Computed values

- tetragonal Ca3Al2O6 (I4/mmm, No. 139), element: O: r2SCAN, harmonic, at constant volume harmonic phonon specific heat Cph at 298 K using the r2SCAN functional 206 J/(mol K) [measured: Ca3Al2O6 (Pa-3): heat capacity = 209.7 J/(mol K) (298.15 K)]
- tetragonal NiCu2In (P4/mmm, No. 123): DFT (r2SCAN) lowest zone-center optical phonon frequency (negative if imaginary) 128.0 cm⁻¹, average linear CTE at 300 K 15.89 ×10⁻⁶ K⁻¹, thermodynamic Grüneisen parameter γth at 300 K 2.320, Cp at 300 K 99.76 J/(mol K), entropy at 298.15 K 143.76 J/(mol K)
- orthorhombic TiCoGeSi (Pmn21, No. 31): PBEsol+DMFT electronic specific heat coefficient 6.112 mJ/(mol K²)
- triclinic NiSeO2 (P1, No. 1): r2SCAN+U constant-volume heat capacity at 50 K 19.6 J/(mol K), constant-volume heat capacity at 100 K 42.8 J/(mol K), constant-volume heat capacity at 200 K 68.4 J/(mol K), constant-volume heat capacity at 298 K 80.8 J/(mol K), constant-volume heat capacity at 600 K 94.0 J/(mol K), constant-volume heat capacity at 1000 K 97.6 J/(mol K)
- Hf2NbAl (Fm-3m), double counting: fixed, bands: pbesol, kelvin: 600: PBEsol+DMFT at 600 K with a fixed double counting magnetic-ion share of the DMFT DOS at the gap edge where that share is smaller (0 if gapless or if a wide band sets the gap) 0.00 %, electronic heat capacity coefficient by DMFT 9.72 mJ/(mol K²)
- tetragonal CaLaMgAg (P4mm, No. 99): DFT (r2SCAN) distance to the convex hull 38 meV atom⁻¹, E_coh per atom 2.83 eV per atom, DOS at EF 0.72 per eV per atom, bare Sommerfeld coefficient 6.80 mJ/(mol K²), density ρ 4.49 g/cc
- wurtzite ZnSe, at a pressure of 3 GPa: DFT-PBEsol lowest zone-center optical phonon frequency (negative if imaginary) 43.97 cm⁻¹, average linear CTE at 300 K 4.651 ×10⁻⁶ K⁻¹, linear thermal expansion coefficient perpendicular to the c axis at 300 K 4.786 ×10⁻⁶ K⁻¹, c-axis coefficient of thermal expansion (CTE) at 300 K 4.381 ×10⁻⁶ K⁻¹, thermodynamic Grüneisen parameter γth at 300 K 0.601, Cp at 300 K 47.10 J/(mol K) [measured: ZnSe (F-43m) at ambient pressure: linear thermal expansion coefficient = 7.7 10⁻⁶/K, linear thermal expansion coefficient = 7.6 10⁻⁶/K (300 K), heat capacity = 49 J/(mol K) (polycrystal, CVD); ZnSe (zincblende, F-43m) at ambient pressure: Grüneisen parameter = 0 (low-temperature limit, from thermal expansion)]
- tetragonal YCuOTe (P4/nmm, No. 129): DFT (r2SCAN) average linear CTE at 300 K 15.48 ×10⁻⁶ K⁻¹, thermodynamic Grüneisen parameter γth at 300 K 1.851, Cp at 300 K 92.68 J/(mol K), entropy at 298.15 K 137.20 J/(mol K)
- Cu3PSe4 (I-42m): DFT (r2SCAN) constant-volume heat capacity at 50 K 68.0 J/(mol K), constant-volume heat capacity at 100 K 130.4 J/(mol K), constant-volume heat capacity at 200 K 174.4 J/(mol K), constant-volume heat capacity at 298 K 187.2 J/(mol K), constant-volume heat capacity at 600 K 196.0 J/(mol K), constant-volume heat capacity at 1000 K 198.4 J/(mol K)
- tetragonal AuSn (I4/mmm, No. 139): DFT (r2SCAN) distance to the convex hull 93 meV atom⁻¹, E_coh per atom 3.38 eV per atom, DOS at EF 0.45 per eV per atom, bare Sommerfeld coefficient 2.12 mJ/(mol K²), density ρ 11.16 g/cc, formation energy per atom including spin-orbit coupling -0.038 eV per atom [measured: AuSn (NiAs type, P63/mmc): formation enthalpy = -0.156 eV/atom (298 K); AuSn (P63/mmc): density = 11.833 g/cm³ (287.8 K, specific gravity of alloy at this composition)]
- monoclinic HfZrTiNiPd3As4 (Pm, No. 6): DFT (r2SCAN) distance to the convex hull 18 meV atom⁻¹, E_coh per atom 4.94 eV per atom, DOS at EF 0.10 per eV per atom, bare Sommerfeld coefficient 2.6 mJ/(mol K²), density ρ 8.81 g/cc, formation energy per atom including spin-orbit coupling -0.829 eV per atom
- trigonal Ce2PICl (P3m1, No. 156): r2SCAN+rVV10 distance to the convex hull 0.0 meV atom⁻¹, E_coh per atom 4.97 eV per atom, DOS at EF 0.43 per eV per atom, bare Sommerfeld coefficient 5.10 mJ/(mol K²), density ρ 5.09 g/cc, formation energy per atom including spin-orbit coupling -1.958 eV per atom
- hexagonal SrNi2In9 (P6/mmm, No. 191): DFT (r2SCAN) distance to the convex hull 46 meV atom⁻¹, E_coh per atom 2.95 eV per atom, DOS at EF 0.41 per eV per atom, bare Sommerfeld coefficient 11.4 mJ/(mol K²), density ρ 7.24 g/cc
- ZrNb2C2 (Immm): DFT (r2SCAN) phonon entropy at 50 K 4.0 J/(mol K), phonon entropy at 100 K 21.5 J/(mol K), phonon entropy at 200 K 61.5 J/(mol K), phonon entropy at 298 K 95.5 J/(mol K), phonon entropy at 600 K 170.5 J/(mol K), phonon entropy at 1000 K 231.0 J/(mol K)
- La2Pt3Zn4Ga (P-4m2): DFT (r2SCAN) distance to the convex hull 58 meV atom⁻¹, E_coh per atom 4.16 eV per atom, DOS at EF 0.48 per eV per atom, bare Sommerfeld coefficient 11.4 mJ/(mol K²), density ρ 10.27 g/cc, formation energy per atom including spin-orbit coupling -0.779 eV per atom
- cubic HfFe2Al (Fm-3m, No. 225), -1% uniaxial deformation along [110]: PBEsol+DMFT electronic specific heat coefficient 25.064 mJ/(mol K²)
- orthorhombic MgRe2N4 (Pbcn, No. 60): r2SCAN, harmonic, at constant volume harmonic phonon specific heat Cph at 298 K using the r2SCAN functional 115.5 J/(mol K)
- Ba2CaTe3 (P-3m1): r2SCAN+rVV10 phonon entropy at 50 K 51.0 J/(mol K), phonon entropy at 100 K 126.6 J/(mol K), phonon entropy at 200 K 220.8 J/(mol K), phonon entropy at 298 K 279.0 J/(mol K), phonon entropy at 600 K 382.8 J/(mol K), phonon entropy at 1000 K 459.0 J/(mol K)
- monoclinic Cr3NiP4 (Pm, No. 6): DFT (r2SCAN) distance to the convex hull 54 meV atom⁻¹, E_coh per atom 4.08 eV per atom, DOS at EF 0.40 per eV per atom, bare Sommerfeld coefficient 7.44 mJ/(mol K²), density ρ 5.55 g/cc
- tetragonal MgPd14Pt (P4/mmm, No. 123): DFT (r2SCAN) distance to the convex hull 9 meV atom⁻¹, E_coh per atom 4.19 eV per atom, DOS at EF 1.22 per eV per atom, bare Sommerfeld coefficient 46.1 mJ/(mol K²), density ρ 11.82 g/cc, formation energy per atom including spin-orbit coupling -0.138 eV per atom
- monoclinic ordered La3AsSe1.5S0.5 (C2/m, No. 12): r2SCAN+rVV10 distance to the convex hull 7 meV atom⁻¹, E_coh per atom 5.75 eV per atom, DOS at EF 0.41 per eV per atom, bare Sommerfeld coefficient 5.82 mJ/(mol K²), density ρ 6.17 g/cc
- Y2Rh2Pd (P4/mbm): DFT (r2SCAN) distance to the convex hull 74 meV atom⁻¹, E_coh per atom 5.43 eV per atom, DOS at EF 0.35 per eV per atom, bare Sommerfeld coefficient 4.10 mJ/(mol K²), density ρ 8.29 g/cc
- FeB-type LaSi (Pnma, No. 62): DFT (r2SCAN) phonon entropy at 50 K 7.4 J/(mol K), phonon entropy at 100 K 23.6 J/(mol K), phonon entropy at 200 K 50.2 J/(mol K), phonon entropy at 298 K 68.4 J/(mol K), phonon entropy at 600 K 102.0 J/(mol K), phonon entropy at 1000 K 127.2 J/(mol K)
- TaCo2 (Fd-3m), +1.5% biaxial strain in the (001) plane: PBEsol+DMFT electronic specific heat coefficient 18.225 mJ/(mol K²)
- kotulskite (PdTe) (P63/mmc, No. 194), (10-10)-oriented surface, film 3.6 angstroms in thickness: PBEsol+DMFT electronic specific heat coefficient 3.462 mJ/(mol K²)
- orthorhombic Ti2WAu (Ama2, No. 40): PBEsol+DMFT electronic specific heat coefficient 7.928 mJ/(mol K²)
- tetragonal Ca2Pd3Ga4Sn (P-4m2, No. 115): DFT (r2SCAN) distance to the convex hull 48 meV atom⁻¹, E_coh per atom 3.77 eV per atom, DOS at EF 0.43 per eV per atom, bare Sommerfeld coefficient 10.0 mJ/(mol K²), density ρ 6.71 g/cc, formation energy per atom including spin-orbit coupling -0.661 eV per atom
- FeAlO3 (Pna21): r2SCAN+U phonon entropy at 50 K 2.0 J/(mol K), phonon entropy at 100 K 11.5 J/(mol K), phonon entropy at 200 K 41.5 J/(mol K), phonon entropy at 298 K 71.5 J/(mol K), phonon entropy at 600 K 142.5 J/(mol K), phonon entropy at 1000 K 202.5 J/(mol K)
- orthorhombic Hf3TiCN3 (Immm, No. 71): PBEsol+DMFT electronic specific heat coefficient 6.104 mJ/(mol K²)
- tetragonal TiAgSi2 (P4/nmm, No. 129): PBEsol+DMFT electronic specific heat coefficient 4.324 mJ/(mol K²)
- orthorhombic ordered Ti3Ga0.25Al0.75 (Pmmm, No. 47): DFT (r2SCAN) distance to the convex hull 51 meV atom⁻¹, E_coh per atom 4.62 eV per atom, DOS at EF 0.99 per eV per atom, bare Sommerfeld coefficient 9.32 mJ/(mol K²), density ρ 4.52 g/cc
- tetragonal In4SnTe3 (I4/mcm, No. 140): r2SCAN+rVV10 distance to the convex hull 112 meV atom⁻¹, E_coh per atom 2.91 eV per atom, DOS at EF 0.07 per eV per atom, bare Sommerfeld coefficient 1.28 mJ/(mol K²), density ρ 6.68 g/cc, formation energy per atom including spin-orbit coupling -0.210 eV per atom